First-principles data

| Formula | Space group | System | Method | Remark | Result |
|---|---|---|---|---|---|
| Co3FeLi3O8 | C2/m, no. 12 | - | r2SCAN+U | - | volume per atom 8.6 Å³ per atom |
| GaKTe2 | I-42d, no. 122 | - | TPSS | doubtful: it includes the strain energy of another functional's geometry | enthalpy of formation -0.69 eV per atom |
| CeI6In2Tl | R3, no. 146 | - | HSE06 | - | calculated energy gap 3.00 eV |
| ZrAuRh | I4mm | - | SevenNet-0 (machine-learned potential) | - | C44 33.41 GPa; Poisson's ratio (Hill) 0.437 |
| IrNbTi3 | P-1, no. 2 | - | r2SCAN | - | D(EF) 1.02 per eV per atom |
| BaGeSn | P63/mmc, no. 194 | - | r2SCAN | - | Ge 4s electron count per atom (filled states) 1.6; Ge 4s-band center vs. EF (occupied states) -8.76 eV; Ge 4p electron count per atom (filled states) 3.2; Ge 4p-band center vs. EF (occupied states) -3.04 eV |
| As8Te9 | R-3m, no. 166 | - | HSE06 + SOC | - | intrinsic σ/τ at 300 K 3.6 ×10¹⁸ per Ω m s; intrinsic σ/τ at 600 K 5.3 ×10¹⁸ per Ω m s; intrinsic σ/τ at 900 K 7.7 ×10¹⁸ per Ω m s |
| IrO2(110) with a cubic TaN(100) overlayer | - | - | r2SCAN+rVV10 | - | W_sep 4.08 J m-2; smallest cross-interface atomic separation 1.97 angstrom; junction contact potential -2.97 eV |
| F6MnPd | R-3, no. 148 | (10-11)-oriented surface, top layer a half layer of Mn, then F | r2SCAN+U | - | mean of the two principal surface stresses (tension positive) -0.8 N/m |
| B2O5Th | C2/c, no. 15 | electron carriers | r2SCAN + SOC | The electrons are so heavy that they may hop rather than move in bands, which the calculation assumes | highest power factor normalised by the relaxation time at 300 K 4.5 ×10¹⁰ W/(m K² s); highest power factor normalised by the relaxation time at 600 K 4.1 ×10¹⁰ W/(m K² s); highest power factor normalised by the relaxation time at 900 K 3.6 ×10¹⁰ W/(m K² s) |
| AgAsO4Sr | Cmcm, no. 63 | point defect H_i, in equilibrium with the phases into which the crystal would decompose | r2SCAN with HSE06 band edges | - | E_f(q = +1, EF = E_VBM) -0.72 eV; E_f(q = -1, EF = E_VBM) 4.82 eV |
| Pt2Rh3V4 | C2/m, no. 12 | - | r2SCAN | - | volume per atom 13.9 Å³ per atom |
| C14H6AgN7O3 | Cm, no. 8 | - | r2SCAN + SOC | - | intrinsic carrier density at 900 K 6.1e+16 cm⁻³ |
| BiCaFO2 | P21/m, no. 11 | (1 0 0)-oriented surface, top layer F, then CaBi | r2SCAN | - | outward relaxation of surface F atoms relative to the slab center -0.33 angstrom |
| S4Y3 | Cmmm, no. 65 | - | r2SCAN | - | interband contribution to ε2 at 3 eV 0.60; interband contribution to ε2 at 5 eV 3.7 |
| Ac2O5Tc | I4/m, no. 87 | - | r2SCAN | - | electric field gradient (EFG) Vzz at actinium nuclei -10.5 ×10²¹ V/m²; Ac-site field-gradient asymmetry parameter 0.70; electric field gradient (EFG) Vzz at technetium nuclei 17.6 ×10²¹ V/m²; Tc-site field-gradient asymmetry parameter 0.00; magnitude of the Tc quadrupole coupling constant 55.0 MHz; highest zero-field quadrupole resonance frequency of the Tc nuclei 9.17 MHz |
| Fe2O9ScSr3 | P-3m1, no. 164 | - | r2SCAN+U | - | magnetization 0.46 T; spin polarization of the density of states at the Fermi level 63 % |
| GaNO2Zn2 | Cmc21, no. 36 | point defect V_Zn | r2SCAN with HSE06 band edges | - | N_unpaired (q = -1) 1; N_unpaired (q = -2) 0.00 |
| ScTiRu2 | P4/mmm | - | r2SCAN | - | electric field gradient (EFG) Vzz at scandium nuclei -0.31 ×10²¹ V/m²; Sc-site field-gradient asymmetry parameter 0.00; magnitude of the Sc quadrupole coupling constant 1.67 MHz; highest zero-field quadrupole resonance frequency of the Sc nuclei 0.358 MHz; electric field gradient (EFG) Vzz at titanium nuclei 0.16 ×10²¹ V/m²; Ti-site field-gradient asymmetry parameter 0.00 |
| Au2BaS4Si | I222, no. 23 | at 600 K | r2SCAN+rVV10 | - | median phonon group velocity (heat-carrying modes, κ_max direction) 1.2 km s⁻¹; median lifetime of the phonons responsible for heat conduction along the easiest heat-flow direction 4.2 ps |
| N2Sr6Te3 | R-3c, no. 167 | - | HSE06 | - | calculated lowest direct bandgap 2.50 eV; calculated E_gap with SO coupling 2.45 eV; calculated SOC-corrected minimum direct gap 2.45 eV |
| C6H10Br4FeN2 | P21/m, no. 11 | - | r2SCAN+rVV10 | - | shortest N–H distance 1.02 angstrom; shortest H–C distance 1.08 angstrom; C–C nearest-neighbor distance 1.36 angstrom; shortest Fe–Br distance 2.34 angstrom |
| AlO4Pt | I41md, no. 109 | at 600 K | r2SCAN | - | ω at 50% κph accumulation 88 cm⁻¹; ω at 90% κph accumulation 198 cm⁻¹ |
| Cl6Tl3Yb | P21/c, no. 14 | - | r2SCAN+rVV10 | - | Cl 3p electron count per atom (filled states) 5.4; barycentre of the filled part of the Cl 3p band referenced to the valence band edge Ev -1.83 eV |